With r2SCAN+D3(BJ)-ATM+SOC, we obtain for the neutral Ta self-interstitial (Ta(i)) in S4TaZr (#10) (24-atom supercell) an average DOS within approximately ±0.4 eV of the Fermi level of 0.467 states/eV per atom.
Calculations on Ca on Ag's site in CaAgBi (P63mc) with r2SCAN+rVV10 with HSE06 band edges yield a (+/0) CTL above the VBM of 0.12 eV and a (+/0) CTL below the CBM of 0.00 eV.
With PBEsol+DMFT at 600 K with a fixed double counting, paramagnetic, we obtain for FeNi8 (I4/mmm) an energy gap from paramagnetic DMFT of 0.0 eV, a highest DMFT-calculated instantaneous local moment along the quantization axis of 2.76 μ_B and a maximum persistent local magnetic moment along one axis in the paramagnetic state (DMFT) of 2.53 μ_B.
Calculations on In6O12Te (#148) with r²SCAN yield a volume of 12.3 A^3/atom.
With r2SCAN with HSE06's opening, we obtain for the amorphous SiO2/largely crystalline HfO2 stack with an Ce–Ti oxide layer, 50% Ce and 50% Ti (remark: a learned potential made the glass) a calculated band gap of the slab of 2.672 eV.
With r²SCAN, we obtain for MgCuSi2As4 (I-4) a K0 of 72 GPa.
Calculations on Sr2Au17 (R-3m) with r²SCAN yield a plasma energy of 4.06 eV, a Fermi velocity vF (rms) of 7.54 ×10⁵ m/s, a resistivity–mean free path product (ρλ) of 24.1 ×10⁻¹⁶ Ω m², a minimum plasma energy ħω_p of 3.44 eV, a largest principal value of ωp of 5.08 eV and a product of bulk resistivity and mean free path (ρ0λ) along the optimal axis of 17.2 ×10⁻¹⁶ Ω m².
Calculations on Cu2Ga2SeTe3 (#5) (T/K = 600) with r2SCAN+rVV10 yield a cubic anharmonicity of the forces at classical thermal amplitudes as a percentage of the harmonic term of 30, a 4ph percentage of the scattering rate of heat-carrying modes of 24 and a tunnelling contribution as a percentage of thermal conductivity of 3.
With r²SCAN, we obtain for BrClF8K2 (#71) a dNN(Cl–F) of 1.82 angstrom, a dNN(Br–F) of 1.90 angstrom and a dNN(K–F) of 2.76 angstrom.
With r²SCAN, we obtain for a (10-1)-oriented surface of CaO8V4 (#8) (a half-occupied layer of Ca termination above O) an electron work function of 3.36 eV.
With r2SCAN+U, we obtain for MgMn2O4 (Pbcm) a calculated energy gap of 1.59 eV.
With r²SCAN, we obtain for F6FrLiSn (#149) a francium electric field gradient (Vzz) of -29.2 ×10²¹ V/m², a (Vxx − Vyy)/Vzz at the Fr site of 0.00, a lithium electric field gradient (Vzz) of -0.03 ×10²¹ V/m², a (Vxx − Vyy)/Vzz at the Li site of 0.00, an absolute value of eQV_zz/h at the lithium nucleus of 0.029 MHz and a highest nuclear quadrupole resonance frequency of lithium of 0.015 MHz.
Calculations on Ir2Ti3V (#164) with r²SCAN yield a 11 component of the elastic stiffness tensor in Voigt notation of 317 GPa, a 12 component of the elastic stiffness tensor in Voigt notation of 144 GPa, a 13 component of the elastic stiffness tensor in Voigt notation of 149 GPa, a 33 component of the elastic stiffness tensor in Voigt notation of 344 GPa, a 44 component of the elastic stiffness tensor in Voigt notation of 96.6 GPa and a 14 component of the elastic stiffness tensor in Voigt notation of -2.4 GPa.
With r2SCAN+rVV10, we obtain for Cl5Tl3Zn (#140) an electron DOS mass mde of 0.81 m0, an effective density of states at the conduction band edge at 300 K of 1.8e+19 cm^-3, an energy distance from the lowest conduction band to the next of 0.28 eV, a hole effective mass mh* of 1.5 m0, a DOS effective mass m*_DOS (holes) of 3.9 m0 and an effective density of states in the valence band at 300 K of 1.9e+20 cm^-3.
Calculations on monoclinic MoO6Y2 with r²SCAN (remark: without LO-TO splitting) yield a maximum zone-center phonon frequency (no LO-TO splitting) of 874 cm⁻¹.
With HSE06, we obtain for Br6KRb5 (#12) a calculated direct band gap of 5.54 eV, a calculated band gap including spin-orbit coupling of 5.37 eV and a calculated direct band gap with SOC of 5.37 eV.